First-principles data

Q: What does r2SCAN + spin-orbit coupling give for Ga4SnSb2Se (#121) (remark: The undoped crystal's own electrons and holes change the coefficient by 10 μV/K or more up to 10¹⁹ per cm³ at 600 K and up to 10¹⁹ at 900 K, and the second set's often at heavier doping and lower temperature too. Those values, of which some even have their sign reversed, hang on the gap, and on giving electrons and holes the same relaxation time. r2SCAN usually makes a gap too narrow. HSE06 gives these bands a gap of 0.59 eV)?
A: The intrinsic charge-carrier density (n_i, 300 K) is 1.1e+16 per cm³, the intrinsic charge-carrier density (n_i, 600 K) is 7.1e+17 per cm³ and the intrinsic charge-carrier density (n_i, 900 K) is 4.4e+18 per cm³.

Task: estimate the HSE06 + spin-orbit coupling result for AgInTeSe (Cc).
Answer: intrinsic charge-carrier density (n_i, 600 K) 3.4e+15 per cm³ and intrinsic charge-carrier density (n_i, 900 K) 1e+17 per cm³

Q: What does r2SCAN + spin-orbit coupling give for Ca2ZnSb2 (#36) (remark: The undoped crystal's own electrons and holes change the coefficient by 10 μV/K or more up to 10¹⁸ per cm³ at 600 K and up to 10¹⁹ at 900 K, and the second set's often at heavier doping and lower temperature too. Those values, of which some even have their sign reversed, hang on the gap, and on giving electrons and holes the same relaxation time. r2SCAN usually makes a gap too narrow. HSE06 gives these bands a gap of 0.49 eV)?
A: The intrinsic charge-carrier density (n_i, 300 K) is 1.2e+16 per cm³, the intrinsic charge-carrier density (n_i, 600 K) is 8.4e+17 per cm³ and the intrinsic charge-carrier density (n_i, 900 K) is 4.8e+18 per cm³.

Task: estimate the r2SCAN + spin-orbit coupling result for Ba3AlSb3 (#64) (remark: The undoped crystal's own electrons and holes change the coefficient by 10 μV/K or more up to 10¹⁸ per cm³ at 600 K and up to 10¹⁹ at 900 K, and the second set's often at heavier doping and lower temperature too. Those values hang on the gap, and on giving electrons and holes the same relaxation time. r2SCAN usually makes a gap too narrow. HSE06 gives these bands a gap of 0.80 eV).
Answer: intrinsic charge-carrier density (n_i, 300 K) 9.4e+13 per cm³, intrinsic charge-carrier density (n_i, 600 K) 1.5e+17 per cm³ and intrinsic charge-carrier density (n_i, 900 K) 2.6e+18 per cm³

Task: estimate the r2SCAN + spin-orbit coupling result for YbMgGa4 (P-6m2) (remark: The undoped crystal's own electrons and holes change the coefficient by 10 μV/K or more up to 10²¹ per cm³ at 300 K, up to 10²¹ at 600 K and up to 10²¹ at 900 K, and the second set's often at heavier doping and lower temperature too. Those values, of which some even have their sign reversed, hang on the overlap, and on giving electrons and holes the same relaxation time. r2SCAN can close a real gap. HSE06 gives these bands no gap).
Answer: intrinsic charge-carrier density (n_i, 300 K) 1.2e+21 per cm³, intrinsic charge-carrier density (n_i, 600 K) 1.6e+21 per cm³ and intrinsic charge-carrier density (n_i, 900 K) 2.1e+21 per cm³

Q: What does r2SCAN + spin-orbit coupling give for Ba3ZnON2 (#123) (remark: The undoped crystal's own electrons and holes change the coefficient by 10 μV/K or more up to 10¹⁸ per cm³ at 600 K and up to 10¹⁹ at 900 K, and the second set's often at heavier doping and lower temperature too. Those values, of which some even have their sign reversed, hang on the gap, and on giving electrons and holes the same relaxation time. r2SCAN usually makes a gap too narrow. HSE06 gives these bands a gap of 1.21 eV)?
A: The intrinsic charge-carrier density (n_i, 300 K) is 2.5e+14 per cm³, the intrinsic charge-carrier density (n_i, 600 K) is 3.2e+17 per cm³ and the intrinsic charge-carrier density (n_i, 900 K) is 4.8e+18 per cm³.

Task: estimate the HSE06 + spin-orbit coupling result for Ca3BiAs (#59).
Answer: intrinsic charge-carrier density (n_i, 600 K) 1.1e+16 per cm³ and intrinsic charge-carrier density (n_i, 900 K) 4.9e+17 per cm³

Q: What does r2SCAN + spin-orbit coupling give for Ba2BiO4 (P1) (remark: The undoped crystal's own electrons and holes change the coefficient by 10 μV/K or more up to 10¹⁹ per cm³ at 300 K, up to 10²⁰ at 600 K and up to 10²⁰ at 900 K, and the second set's often at heavier doping and lower temperature too. Those values, of which some even have their sign reversed, hang on the gap, and on giving electrons and holes the same relaxation time. r2SCAN usually makes a gap too narrow. HSE06 gives these bands a gap of 0.59 eV)?
A: The intrinsic charge-carrier density (n_i, 300 K) is 7.4e+17 per cm³, the intrinsic charge-carrier density (n_i, 600 K) is 1.5e+19 per cm³ and the intrinsic charge-carrier density (n_i, 900 K) is 4.8e+19 per cm³.

Q: What does r2SCAN + spin-orbit coupling give for ThAs2 (#62) (remark: The undoped crystal's own electrons and holes change the coefficient by 10 μV/K or more up to 10²⁰ per cm³ at 300 K, up to 10²⁰ at 600 K and up to 10²⁰ at 900 K, and the second set's often at heavier doping and lower temperature too. Those values hang on the overlap, and on giving electrons and holes the same relaxation time. r2SCAN can close a real gap. HSE06 gives these bands no gap)?
A: The intrinsic charge-carrier density (n_i, 300 K) is 7.3e+19 per cm³, the intrinsic charge-carrier density (n_i, 600 K) is 1.1e+20 per cm³ and the intrinsic charge-carrier density (n_i, 900 K) is 1.7e+20 per cm³.

Task: estimate the HSE06 + spin-orbit coupling result for Li4Ba3Sn8 (#12).
Answer: intrinsic charge-carrier density (n_i, 300 K) 2.4e+20 per cm³, intrinsic charge-carrier density (n_i, 600 K) 2.7e+20 per cm³ and intrinsic charge-carrier density (n_i, 900 K) 3.3e+20 per cm³

Q: What does r2SCAN + spin-orbit coupling give for Pt2SeS (P-4m2) (remark: The undoped crystal's own electrons and holes change the coefficient by 10 μV/K or more up to 10¹⁹ per cm³ at 600 K and up to 10²⁰ at 900 K, and the second set's often at heavier doping and lower temperature too. Those values hang on the gap, and on giving electrons and holes the same relaxation time. r2SCAN usually makes a gap too narrow. HSE06 gives these bands a gap of 1.38 eV)?
A: The intrinsic charge-carrier density (n_i, 300 K) is 4.3e+15 per cm³, the intrinsic charge-carrier density (n_i, 600 K) is 1.3e+18 per cm³ and the intrinsic charge-carrier density (n_i, 900 K) is 1.2e+19 per cm³.

Task: estimate the r2SCAN + spin-orbit coupling result for Sn4GeSe5 (I4) (remark: The undoped crystal's own electrons and holes change the coefficient by 10 μV/K or more up to 10¹⁹ per cm³ at 600 K and up to 10²⁰ at 900 K, and the second set's often at heavier doping and lower temperature too. Those values hang on the gap, and on giving electrons and holes the same relaxation time. r2SCAN usually makes a gap too narrow. HSE06 gives these bands a gap of 0.34 eV).
Answer: intrinsic charge-carrier density (n_i, 300 K) 7.4e+16 per cm³, intrinsic charge-carrier density (n_i, 600 K) 3.2e+18 per cm³ and intrinsic charge-carrier density (n_i, 900 K) 1.7e+19 per cm³